| crystal | theory | single-crystal elastic constant C12 [GPa] | single-crystal elastic constant C44 [GPa] | maximum local spin moment [μ_B] | Poisson's ratio (Hill) | experiment |
|---|---|---|---|---|---|---|
| rock-salt uranium arsenide | LDA | 5.97 | 13.36 | 1.560 | 0.317 | ordered moment = 1.89 μB (for U) |